First-principles data

orthorhombic KLaZr2O6 in Amm2
functional: SevenNet-0+D3(BJ) (machine-learned potential)
conventional cell volume (Z = 2): 289.7 Å³
volume per atom: 14.48 Å³

tetragonal AuGaTe2 in I-42d
functional: PET-MAD-S 1.6+D3(BJ) (machine-learned potential)
conventional cell volume (16 atoms): 472.3 Å³

C14 HfMn2
functional: DFT-LDA
conventional cell volume: 157.3 Å³
number of formula units Z: 4

tetragonal GdFe2Ge2 in I4/mmm
functional: r²SCAN
conventional cell volume: 168.9 Å³
number of formula units Z: 2